DFT results

cubic RhIrZnIn [F-43m, No. 216] was studied in r2SCAN, where its ε2^inter(0.5 eV) equals 15, its ε2^inter(0.75 eV) equals 14, its ε2^inter(1 eV) equals 16, its ε2^inter(1.25 eV) equals 18, its ε2^inter(1.5 eV) equals 18 and its ε2^inter(2 eV) equals 17.
BaSr3Co4O12 [P1] was studied in r²SCAN+U, where its elastic stiffness constant C44 equals 43.7 GPa, its elastic stiffness constant C55 equals 33.1 GPa, its elastic stiffness constant C66 equals 20.1 GPa, its elastic stiffness constant C14 equals -1.2 GPa, its elastic stiffness constant C15 equals -11.6 GPa and its elastic stiffness constant C16 equals 1.2 GPa.